DFT results

Formula	Space group	System	Functional	Remark	Result	experimental value
monoclinic Nb2O5(100) grown on face-centered cubic Pt(111)	-	-	r²SCAN+rVV10	it rests on a soft mode; an idealized interface; this method failed its lab check	inverse interface capacitance with both electronic and lattice screening -1.7 m²/F; EOT increase with ions allowed to relax -0.6 Å	-
ZnCo2F6	P-31m	-	r²SCAN+U	-	maximum spin moment within an atomic sphere 2.65 μ_B	-
Hf2Pd	I4/mmm	-	PET-OMAD-S (machine-learned potential)	-	K0 134 GPa	-
olivine-type Ca2SnS4	-	-	HSE06	-	theoretical band gap Eg 3.4 eV	Ca2SnS4 (orthorhombic): band gap = 2.32 eV
TiPd2	I4/mmm	W_Pd, 1 in 18	SG4	-	average DOS within approximately ±0.4 eV of the Fermi level 0.740 states/eV per atom	-
C2H6MnO6	P2_1/c	-	r²SCAN+U+rVV10	-	average electron effective mass 6.90 m₀	-
K4Pa3PuTe8	R-3m	-	r²SCAN+rVV10	-	Fermi-level density of states 0.50 per eV per atom	-
RbSnSbTe3	P2_1/m	-	r²SCAN+rVV10	-	⟨q_Bader⟩(Rb) 0.79 e; ⟨q_Bader⟩(Sn) 0.48 e; ⟨q_Bader⟩(Sb) 0.72 e; ⟨q_Bader⟩(Te) -0.66 e	-
ZnMn3O7	R-3	at 300 K	r²SCAN+U	-	lattice thermal conductivity along the a axis 34 W m⁻¹ K⁻¹; κph ∥ b 34 W m⁻¹ K⁻¹; phonon thermal conductivity parallel to c 11 W m⁻¹ K⁻¹	-
RbFeCl3·2H2O	Pcca	-	r²SCAN+U	-	magnetic moment 0.0 Bohr magnetons per atom	-
AcAuGa6	P4/mmm	-	r2SCAN	-	number of 6d electrons per actinium atom in filled states 2.2; centre of gravity of the occupied Ac 6d states with respect to the Fermi energy -3.36 eV; number of 5f electrons per actinium atom in filled states 0.5; centre of gravity of the occupied Ac 5f states with respect to the Fermi energy -3.12 eV; number of 5d electrons per gold atom in filled states 9.4; centre of gravity of the occupied Au 5d states with respect to the Fermi energy -5.81 eV	-
PtH2I6	C2/c	-	r²SCAN+rVV10	-	number of 5d electrons per platinum atom in filled states 8.6; band center ε_5d − E_VBM of occupied Pt states -3.84 eV; number of 1s electrons per hydrogen atom in filled states 0.7; band center ε_1s − E_VBM of occupied H states -4.73 eV; number of 5p electrons per iodine atom in filled states 5.1; band center ε_5p − E_VBM of occupied I states -2.02 eV	-
Cs3YU2Te6	C2/m	-	r²SCAN+rVV10	-	atomisation energy per atom 4.21 eV per atom; ρ 5.90 g/cm³; SOC-corrected formation energy -1.365 eV per atom	-
CsNaRuCl6	C2	Ru-99 Moessbauer spectrometry	r²SCAN+rVV10	-	ruthenium isomer shift referenced to metallic ruthenium -0.38 mm/s; electric quadrupole interaction parameter eQV_zz for ruthenium 1.57 mm/s; electric field gradient Vzz at Ru 20.3 ×10²¹ V/m²; EFG asymmetry (Ru) 0.55	-
ordered CdTe0.75Se0.25	Pmm2	-	r²SCAN and r²SCAN+rVV10	-	max. EO coefficient rij 5.98 pm/V; maximum n³r 119 pm/V; maximum n³r/ε with ε along the applied field 11.3 pm/V	-
NaICl2	P6_3/mmc	-	DD-r²SCANH	-	theoretical Eg (direct) 3.828 eV	-
cubic yttrium(III) oxide	-	Mg_Y, site 24d at 0.28 0 0.25	r²SCAN with HSE06 band edges	further charges may be stable	E(0/1−) - E_VBM 1.34 eV; E_CBM - E(0/1−) 4.32 eV	-
scheelite lutetium niobate	I4_1/a	-	SevenNet-l3i5 (machine-learned potential)	-	lowest zone-center optical phonon frequency (negative if imaginary) 97.80 cm^-1	-
barium tetragermanate	P321	Vac_O, site 6g at 0.25 0.51 0.33	HSE06	further charges may be stable	E(2+/0) - E_VBM 2.93 eV; E_CBM - E(2+/0) 2.27 eV	-
Sr2Mg6Ge3	P-62m	-	r2SCAN	-	Bader volume averaged over Sr sites 21.4 Å3; Bader volume averaged over Mg sites 10.5 Å3; Bader volume averaged over Ge sites 50.4 Å3	-
Eu2(CN2)Cl2	C2/m	-	r2SCAN	-	energy above hull (E_hull) 0.0 meV per atom; atomisation energy per atom 5.21 eV per atom; ρ 4.80 g/cm³	-
amorphous Ge39Sn8Te53	-	-	r²SCAN+rVV10	a learned potential made the glass; its conductivities tend to be high	k_min(300 K) in the Cahill-Pohl model 0.30 W m⁻¹ K⁻¹; Cahill minimum lattice thermal conductivity κ_min at high temperature 0.31 W m⁻¹ K⁻¹; P-wave velocity VP 2.58 km/s; transverse acoustic velocity 1.43 km/s	-
Ti2Rh4NiPd	Cmmm	-	LDA	-	average DOS within approximately ±0.4 eV of the Fermi level 0.908 states/eV per atom	-
RbSrBeCl5	C2/c	-	r²SCAN+rVV10	-	theoretical band gap Eg 6.0 eV	-